Formula, Space group, Method, Plasma frequency [eV], Rms Fermi velocity [×10⁵ m/s], Resistivity times mean free path [×10⁻¹⁶ Ω m²], Lowest plasma frequency [eV], Highest plasma frequency [eV], Resistivity times mean free path along best axis [×10⁻¹⁶ Ω m²]
Mg5Al2, Ibam, r2SCAN, 5.41, 8.19, 14.7, 5.12, 5.75, 13.5
Ta3Rh4Cu, Pmma, r2SCAN, 3.23, 3.17, 16.2, 3.08, 3.35, 15.0
Pd6Cu5Al, Cmmm, r2SCAN, 5.41, 8.38, 14.4, 5.33, 5.52, 13.7
Y2AuZn3Al4, P-4m2, r2SCAN, 4.92, 7.73, 16.2, 4.58, 5.08, 15.2
Pr2Pd3Ge5, Ibam, r2SCAN, 3.09, 4.64, 27.1, 2.46, 3.45, 22.4
Ag6GaSb, P4/mmm, r2SCAN, 6.29, 9.78, 12.9, 5.18, 6.77, 11.3
Lu2Ni3Si5, Ibam, r2SCAN, 3.36, 5.06, 23.8, 2.75, 3.71, 19.6
Y3Fe2Co7, R-3m, r2SCAN, 3.04, 2.92, 18.2, 2.97, 3.17, 16.4
Pt3B2, R-3c, r2SCAN, 4.95, 9.49, 19.7, 4.95, 4.97, 17.8
ZnGa3As4, I-42m, r2SCAN, 3.77, 6.44, 23.2, 3.73, 3.79, 22.9
V5Te8, P-3m1, r2SCAN+rVV10, 1.46, 1.65, 54.6, 1.34, 1.51, 47.7
La3Rh7Pd2, R-3m, r2SCAN, 3.23, 3.04, 15.8, 2.61, 3.50, 14.3